DFT results

r2SCAN meta-GGA gives tetragonal Zr$_4$CuAl (P4/mcc) a plasma frequency of 2.84 eV, a rms Fermi velocity of 2.24 ×10⁵ m/s, a resistivity times mean free path of 15.3 ×10⁻¹⁶ Ω m², a lowest plasma frequency of 2.41 eV, a highest plasma frequency of 3.55 eV and a resistivity times mean free path along best axis of 10.5 ×10⁻¹⁶ Ω m².
r2SCAN meta-GGA gives orthorhombic Nb$_3$CuN (Cmcm) a plasma frequency of 3.08 eV, a rms Fermi velocity of 2.85 ×10⁵ m/s, a resistivity times mean free path of 15.7 ×10⁻¹⁶ Ω m², a lowest plasma frequency of 2.74 eV, a highest plasma frequency of 3.51 eV and a resistivity times mean free path along best axis of 12.3 ×10⁻¹⁶ Ω m².
r2SCAN meta-GGA gives monoclinic Mo$_4$Rh$_3$Pt$_2$ (C2/m) a plasma frequency of 4.71 eV, a rms Fermi velocity of 4.24 ×10⁵ m/s, a resistivity times mean free path of 10.3 ×10⁻¹⁶ Ω m², a lowest plasma frequency of 4.11 eV, a highest plasma frequency of 5.30 eV and a resistivity times mean free path along best axis of 8.30 ×10⁻¹⁶ Ω m².
r2SCAN meta-GGA predicts that MgCu4ZnAl2 (P4/mmm) has a plasma frequency of 7.66 eV, a rms Fermi velocity of 12.7 ×10⁵ m/s, a resistivity times mean free path of 10.8 ×10⁻¹⁶ Ω m², a lowest plasma frequency of 7.31 eV, a highest plasma frequency of 7.83 eV and a resistivity times mean free path along best axis of 10.3 ×10⁻¹⁶ Ω m².
r2SCAN meta-GGA gives orthorhombic Y$_2$FeRhGa$_4$ (Amm2) a plasma frequency of 2.22 eV, a rms Fermi velocity of 2.81 ×10⁵ m/s, a resistivity times mean free path of 31.2 ×10⁻¹⁶ Ω m², a lowest plasma frequency of 1.85 eV, a highest plasma frequency of 2.66 eV and a resistivity times mean free path along best axis of 22.0 ×10⁻¹⁶ Ω m².
r2SCAN meta-GGA predicts that trigonal Nb$_3$CrGa$_2$C$_2$ (P3m1) has a plasma frequency of 3.19 eV, a rms Fermi velocity of 3.67 ×10⁵ m/s, a resistivity times mean free path of 20.5 ×10⁻¹⁶ Ω m², a lowest plasma frequency of 1.59 eV, a highest plasma frequency of 3.74 eV and a resistivity times mean free path along best axis of 15.3 ×10⁻¹⁶ Ω m².
r2SCAN meta-GGA gives trigonal Sc$_3$AgZn$_8$ (P3m1) a plasma frequency of 2.83 eV, a rms Fermi velocity of 2.93 ×10⁵ m/s, a resistivity times mean free path of 19.5 ×10⁻¹⁶ Ω m², a lowest plasma frequency of 2.32 eV, a highest plasma frequency of 3.06 eV and a resistivity times mean free path along best axis of 17.2 ×10⁻¹⁶ Ω m².
r2SCAN meta-GGA gives monoclinic Sr$_5$Al$_4$ (C2/m) a plasma frequency of 2.04 eV, a rms Fermi velocity of 2.90 ×10⁵ m/s, a resistivity times mean free path of 36.8 ×10⁻¹⁶ Ω m², a lowest plasma frequency of 1.67 eV, a highest plasma frequency of 2.51 eV and a resistivity times mean free path along best axis of 25.0 ×10⁻¹⁶ Ω m².
r2SCAN meta-GGA predicts that hexagonal Zr$_5$Ga$_3$ (P6$_3$/mcm) has a plasma frequency of 2.15 eV, a rms Fermi velocity of 2.41 ×10⁵ m/s, a resistivity times mean free path of 28.6 ×10⁻¹⁶ Ω m², a lowest plasma frequency of 1.81 eV, a highest plasma frequency of 2.69 eV and a resistivity times mean free path along best axis of 20.1 ×10⁻¹⁶ Ω m².
r2SCAN meta-GGA gives orthorhombic Zr$_3$RhSe (Cmcm) a plasma frequency of 2.88 eV, a rms Fermi velocity of 3.97 ×10⁵ m/s, a resistivity times mean free path of 24.8 ×10⁻¹⁶ Ω m², a lowest plasma frequency of 2.13 eV, a highest plasma frequency of 3.81 eV and a resistivity times mean free path along best axis of 15.9 ×10⁻¹⁶ Ω m².
r2SCAN meta-GGA predicts that tetragonal SrNiPdGa$_2$ (I$\bar{4}$m2) has a plasma frequency of 5.38 eV, a rms Fermi velocity of 6.09 ×10⁵ m/s, a resistivity times mean free path of 11.0 ×10⁻¹⁶ Ω m², a lowest plasma frequency of 5.00 eV, a highest plasma frequency of 5.56 eV and a resistivity times mean free path along best axis of 9.80 ×10⁻¹⁶ Ω m².
r2SCAN meta-GGA gives orthorhombic LaYPd$_4$ (Cmcm) a plasma frequency of 2.90 eV, a rms Fermi velocity of 4.77 ×10⁵ m/s, a resistivity times mean free path of 29.5 ×10⁻¹⁶ Ω m², a lowest plasma frequency of 2.53 eV, a highest plasma frequency of 3.34 eV and a resistivity times mean free path along best axis of 23.5 ×10⁻¹⁶ Ω m².
r2SCAN meta-GGA gives orthorhombic Ca$_3$Si$_5$ (Fdd2) a plasma frequency of 1.30 eV, a rms Fermi velocity of 2.88 ×10⁵ m/s, a resistivity times mean free path of 89.7 ×10⁻¹⁶ Ω m², a lowest plasma frequency of 0.99 eV, a highest plasma frequency of 1.49 eV and a resistivity times mean free path along best axis of 70.3 ×10⁻¹⁶ Ω m².
r2SCAN meta-GGA predicts that rhombohedral La$_6$CoIr$_2$Pt (R3) has a plasma frequency of 2.39 eV, a rms Fermi velocity of 2.99 ×10⁵ m/s, a resistivity times mean free path of 27.9 ×10⁻¹⁶ Ω m², a lowest plasma frequency of 2.33 eV, a highest plasma frequency of 2.50 eV and a resistivity times mean free path along best axis of 26.4 ×10⁻¹⁶ Ω m².
r2SCAN meta-GGA gives BaCaAgAu (Amm2) a plasma frequency of 3.84 eV, a rms Fermi velocity of 5.10 ×10⁵ m/s, a resistivity times mean free path of 18.5 ×10⁻¹⁶ Ω m², a lowest plasma frequency of 2.94 eV, a highest plasma frequency of 4.45 eV and a resistivity times mean free path along best axis of 15.2 ×10⁻¹⁶ Ω m².
r2SCAN meta-GGA gives TiCuSn (I4/mmm) a plasma frequency of 3.35 eV, a rms Fermi velocity of 4.35 ×10⁵ m/s, a resistivity times mean free path of 19.9 ×10⁻¹⁶ Ω m², a lowest plasma frequency of 2.61 eV, a highest plasma frequency of 3.67 eV and a resistivity times mean free path along best axis of 16.9 ×10⁻¹⁶ Ω m².
r2SCAN meta-GGA predicts that Ti3Rh4Cu (P4/mmm) has a plasma frequency of 3.52 eV, a rms Fermi velocity of 3.20 ×10⁵ m/s, a resistivity times mean free path of 13.9 ×10⁻¹⁶ Ω m², a lowest plasma frequency of 3.12 eV, a highest plasma frequency of 3.71 eV and a resistivity times mean free path along best axis of 12.4 ×10⁻¹⁶ Ω m².
r2SCAN meta-GGA gives rhombohedral Eu$_6$IO$_{12}$ (R$\bar{3}$) a plasma frequency of 0.45 eV, a rms Fermi velocity of 0.41 ×10⁵ m/s, a resistivity times mean free path of 104 ×10⁻¹⁶ Ω m², a lowest plasma frequency of 0.32 eV, a highest plasma frequency of 0.51 eV and a resistivity times mean free path along best axis of 85.4 ×10⁻¹⁶ Ω m².
r2SCAN meta-GGA gives Ti2Ir3Sn2 (R3m) a plasma frequency of 1.58 eV, a rms Fermi velocity of 1.45 ×10⁵ m/s, a resistivity times mean free path of 31.5 ×10⁻¹⁶ Ω m², a lowest plasma frequency of 1.31 eV, a highest plasma frequency of 2.02 eV and a resistivity times mean free path along best axis of 20.8 ×10⁻¹⁶ Ω m².
r2SCAN meta-GGA gives monoclinic Sc$_2$Ti$_4$In$_3$C$_3$ (C2/c) a plasma frequency of 3.12 eV, a rms Fermi velocity of 3.71 ×10⁵ m/s, a resistivity times mean free path of 19.9 ×10⁻¹⁶ Ω m², a lowest plasma frequency of 1.25 eV, a highest plasma frequency of 3.76 eV and a resistivity times mean free path along best axis of 13.9 ×10⁻¹⁶ Ω m².
r2SCAN meta-GGA gives tetragonal Y$_2$Rh$_5$ZnGe$_2$ (P4/mbm) a plasma frequency of 2.80 eV, a rms Fermi velocity of 5.15 ×10⁵ m/s, a resistivity times mean free path of 33.6 ×10⁻¹⁶ Ω m², a lowest plasma frequency of 1.64 eV, a highest plasma frequency of 4.25 eV and a resistivity times mean free path along best axis of 15.3 ×10⁻¹⁶ Ω m².
r2SCAN+rVV10 predicts that MgSc6Te8 (Fm-3m) has a plasma frequency of 3.46 eV, a rms Fermi velocity of 5.54 ×10⁵ m/s and a resistivity times mean free path of 23.7 ×10⁻¹⁶ Ω m².
r2SCAN meta-GGA gives rhombohedral Cs$_2$PaW$_3$O$_{12}$ (R$\bar{3}$m) a plasma frequency of 1.81 eV, a rms Fermi velocity of 2.44 ×10⁵ m/s, a resistivity times mean free path of 38.7 ×10⁻¹⁶ Ω m², a lowest plasma frequency of 1.69 eV, a highest plasma frequency of 2.02 eV and a resistivity times mean free path along best axis of 31.0 ×10⁻¹⁶ Ω m².
r2SCAN meta-GGA gives orthorhombic VW$_4$Mo$_4$ (Fmmm) a plasma frequency of 6.99 eV, a rms Fermi velocity of 8.19 ×10⁵ m/s, a resistivity times mean free path of 8.67 ×10⁻¹⁶ Ω m², a lowest plasma frequency of 6.79 eV, a highest plasma frequency of 7.13 eV and a resistivity times mean free path along best axis of 8.17 ×10⁻¹⁶ Ω m².